Simulation summary

According to r2SCAN shifted to the HSE06 gap+SOC, tetragonal CsPb2Br5 [I4/mcm] has an onset of direct absorption at 1 per μm of 3.47 eV, a calculated onset above band gap of 0.20 eV, an onset of direct absorption at 10 per μm of 3.65 eV, a direct absorption at 589 nm of 0.00 per μm and an efficiency of an ideal solar cell 0.5 μm thick by direct absorption of 1.3 %. According to r2SCAN+rVV10 shifted to the HSE06 gap, monoclinic AgFO3S [#12] has an onset of direct absorption at 1 per μm of 5.51 eV, a calculated onset above band gap of 0.84 eV, an onset of direct absorption at 10 per μm of 7.21 eV, a direct absorption at 589 nm of 0.00 per μm and an efficiency of an ideal solar cell 0.5 μm thick by direct absorption of 0.0 %. According to r2SCAN+U+rVV10 shifted to the HSE06 gap, orthorhombic K2Fe2O(C2O4)2Cl2·4H2O [#43] has an onset of direct absorption at 1 per μm of 4.03 eV, a calculated onset above band gap of 0.22 eV, an onset of direct absorption at 10 per μm of 4.09 eV, a direct absorption at 589 nm of 0.00 per μm and an efficiency of an ideal solar cell 0.5 μm thick by direct absorption of 0.1 %. According to r2SCAN+U+rVV10 shifted to the HSE06 gap, monoclinic CoMn5O12 [#12] has an onset of direct absorption at 1 per μm of 2.92 eV, a calculated onset above band gap of 0.20 eV, an onset of direct absorption at 10 per μm of 3.10 eV, a direct absorption at 589 nm of 0.00 per μm and an efficiency of an ideal solar cell 0.5 μm thick by direct absorption of 5.1 %. According to r2SCAN+U+rVV10 shifted to the HSE06 gap, orthorhombic CaCl4Co [#63] has an onset of direct absorption at 1 per μm of 4.63 eV, a calculated onset above band gap of 0.20 eV, an onset of direct absorption at 10 per μm of 5.64 eV, a direct absorption at 589 nm of 0.00 per μm and an efficiency of an ideal solar cell 0.5 μm thick by direct absorption of 0.0 %. At the r2SCAN+rVV10 shifted to the HSE06 gap level, C12H16N2O [P-1] shows an onset of direct absorption at 1 per μm of 3.78 eV, a calculated onset above band gap of 0.03 eV, an onset of direct absorption at 10 per μm of 3.80 eV, a direct absorption at 589 nm of 0.00 per μm and an efficiency of an ideal solar cell 0.5 μm thick by direct absorption of 0.3 %. At the r2SCAN+rVV10 shifted to the HSE06 gap level, La3ScSe6 [Cmc21] shows an onset of direct absorption at 1 per μm of 2.78 eV, a calculated onset above band gap of 0.04 eV, an onset of direct absorption at 10 per μm of 3.24 eV, a direct absorption at 589 nm of 0.00 per μm and an efficiency of an ideal solar cell 0.5 μm thick by direct absorption of 7.4 %. At the r2SCAN+rVV10 shifted to the HSE06 gap level, C6H8MnN10O2 [Aea2] shows an onset of direct absorption at 1 per μm of 4.80 eV, a calculated onset above band gap of 0.50 eV, an onset of direct absorption at 10 per μm of 5.89 eV, a direct absorption at 589 nm of 0.00 per μm and an efficiency of an ideal solar cell 0.5 μm thick by direct absorption of 0.0 %. According to r2SCAN+rVV10 shifted to the HSE06 gap, triclinic C7H11ClCuN2O [#2] has an onset of direct absorption at 1 per μm of 3.88 eV, a calculated onset above band gap of 0.03 eV, an onset of direct absorption at 10 per μm of 3.88 eV, a direct absorption at 589 nm of 0.00 per μm and an efficiency of an ideal solar cell 0.5 μm thick by direct absorption of 0.1 %. At the r2SCAN+rVV10 shifted to the HSE06 gap level, phenanthrene (C14H10) shows an onset of direct absorption at 1 per μm of 3.68 eV, a calculated onset above band gap of 0.12 eV, an onset of direct absorption at 10 per μm of 3.77 eV, a direct absorption at 589 nm of 0.00 per μm and an efficiency of an ideal solar cell 0.5 μm thick by direct absorption of 0.6 %. According to r2SCAN shifted to the HSE06 gap, orthorhombic O5Pr2Ti [#62] (remark: 4f levels left out) has an onset of direct absorption at 1 per μm of 5.30 eV, a calculated onset above band gap of 0.14 eV, an onset of direct absorption at 10 per μm of 5.49 eV, a direct absorption at 589 nm of 0.00 per μm and an efficiency of an ideal solar cell 0.5 μm thick by direct absorption of 0.0 %. According to r2SCAN shifted to the HSE06 gap, orthorhombic MgO4PRb [#62] has an onset of direct absorption at 1 per μm of 7.60 eV, a calculated onset above band gap of 1.60 eV, an onset of direct absorption at 10 per μm of 8.11 eV, a direct absorption at 589 nm of 0.00 per μm and an efficiency of an ideal solar cell 0.5 μm thick by direct absorption of 0.0 %. According to r2SCAN+U shifted to the HSE06 gap, monoclinic MgO14P4V3 [#14] has an onset of direct absorption at 1 per μm of 4.39 eV, a calculated onset above band gap of 0.79 eV, an onset of direct absorption at 10 per μm of 5.04 eV, a direct absorption at 589 nm of 0.00 per μm and an efficiency of an ideal solar cell 0.5 μm thick by direct absorption of 0.0 %. At the r2SCAN+U shifted to the HSE06 gap level, monoclinic Cr2NpO8Pa [#5] shows an onset of direct absorption at 1 per μm of 3.15 eV, a calculated onset above band gap of 0.23 eV, an onset of direct absorption at 10 per μm of 3.77 eV, a direct absorption at 589 nm of 0.00 per μm and an efficiency of an ideal solar cell 0.5 μm thick by direct absorption of 2.9 %. According to r2SCAN shifted to the HSE06 gap, Eu2W3O12 [C2/c] has an onset of direct absorption at 1 per μm of 3.31 eV, a calculated onset above band gap of 0.02 eV, an onset of direct absorption at 10 per μm of 3.36 eV, a direct absorption at 589 nm of 0.00 per μm and an efficiency of an ideal solar cell 0.5 μm thick by direct absorption of 2.2 %. According to r2SCAN+rVV10 shifted to the HSE06 gap, trigonal Br6HgScTl [#149] has an onset of direct absorption at 1 per μm of 2.90 eV, a calculated onset above band gap of 0.21 eV, an onset of direct absorption at 10 per μm of 3.76 eV, a direct absorption at 589 nm of 0.00 per μm and an efficiency of an ideal solar cell 0.5 μm thick by direct absorption of 5.2 %. At the r2SCAN shifted to the HSE06 gap level, orthorhombic Ca7N6Si [#60] shows an onset of direct absorption at 1 per μm of 3.19 eV, a calculated onset above band gap of 0.31 eV, an onset of direct absorption at 10 per μm of 3.77 eV, a direct absorption at 589 nm of 0.00 per μm and an efficiency of an ideal solar cell 0.5 μm thick by direct absorption of 3.4 %. At the r2SCAN shifted to the HSE06 gap level, monoclinic AgF6Ta [#12] shows an onset of direct absorption at 1 per μm of 5.57 eV, a calculated onset above band gap of 0.11 eV, an onset of direct absorption at 10 per μm of 5.68 eV, a direct absorption at 589 nm of 0.00 per μm and an efficiency of an ideal solar cell 0.5 μm thick by direct absorption of 0.0 %. At the r2SCAN shifted to the HSE06 gap+SOC level, trigonal Cl9Mg2PbRb3 [#164] shows an onset of direct absorption at 1 per μm of 4.66 eV, a calculated onset above band gap of 0.43 eV, an onset of direct absorption at 10 per μm of 4.66 eV, a direct absorption at 589 nm of 0.00 per μm and an efficiency of an ideal solar cell 0.5 μm thick by direct absorption of 0.0 %. At the r2SCAN+rVV10 shifted to the HSE06 gap level, trigonal Cl2IrP [#156] shows an onset of direct absorption at 1 per μm of 3.76 eV, a calculated onset above band gap of 0.28 eV, an onset of direct absorption at 10 per μm of 3.83 eV, a direct absorption at 589 nm of 0.00 per μm and an efficiency of an ideal solar cell 0.5 μm thick by direct absorption of 0.4 %. At the r2SCAN+rVV10 shifted to the HSE06 gap level, C2H12B2N2 [P21/c] shows an onset of direct absorption at 1 per μm of 7.91 eV, a calculated onset above band gap of 0.29 eV, an onset of direct absorption at 10 per μm of 8.05 eV, a direct absorption at 589 nm of 0.00 per μm and an efficiency of an ideal solar cell 0.5 μm thick by direct absorption of 0.0 %. At the r2SCAN+rVV10 shifted to the HSE06 gap level, tetragonal Ac2S4Sr [#122] shows an onset of direct absorption at 1 per μm of 3.74 eV, a calculated onset above band gap of 0.37 eV, an onset of direct absorption at 10 per μm of 4.04 eV, a direct absorption at 589 nm of 0.00 per μm and an efficiency of an ideal solar cell 0.5 μm thick by direct absorption of 0.6 %. At the r2SCAN+rVV10 shifted to the HSE06 gap level, triclinic C10H16O4 [#2] shows an onset of direct absorption at 1 per μm of 7.47 eV, a calculated onset above band gap of 0.38 eV, an onset of direct absorption at 10 per μm of 8.18 eV, a direct absorption at 589 nm of 0.00 per μm and an efficiency of an ideal solar cell 0.5 μm thick by direct absorption of 0.0 %. According to r2SCAN+U shifted to the HSE06 gap, trigonal BaCaCoF6 [#163] has an onset of direct absorption at 1 per μm of 7.85 eV, a calculated onset above band gap of 2.62 eV, an onset of direct absorption at 10 per μm of 8.95 eV, a direct absorption at 589 nm of 0.00 per μm and an efficiency of an ideal solar cell 0.5 μm thick by direct absorption of 0.0 %.